First-principles data

r2SCAN+SOC predicts that ZnGeSe in P3m1 has a heat of formation of -0.01 eV/atom.
GGA-PBEsol gives AcBr₂I in Cmcm a heat of formation of -2.11 eV/atom.
r²SCAN predicts that NaLaSn in F-43m has a heat of formation of -0.53 eV/atom.
r2SCAN+rVV10 predicts that niobium tetrafluoride (NbF₄) in I4/mmm has a heat of formation of -3.25 eV/atom.
r2SCAN+rVV10 gives LaOsCl in P-3m1 a heat of formation of -1.33 eV/atom.
r2SCAN+rVV10 gives LaAuS₂ in Pnnm a heat of formation of -1.58 eV/atom.
r2SCAN+rVV10 predicts that FrSc₅Te₈ in C2/m has a heat of formation of -1.48 eV/atom.
r2SCAN+rVV10 predicts that TaIrSi in Pnma has a heat of formation of -0.88 eV/atom.
GGA-PBEsol predicts that BaAgB₃O₆ in C222₁ has a heat of formation of -2.26 eV/atom.
MS0 gives TiNbSe₄ in P2/m (remark: doubtful: it includes the strain energy of another functional's geometry) a heat of formation of -0.98 eV/atom.
r²SCAN gives cesium triborate (CsB₃O₅) in P2₁2₁2₁ a heat of formation of -2.59 eV/atom.
r2SCAN+U predicts that Fe₂Si₂O₇ in C2/m has a heat of formation of -2.43 eV/atom.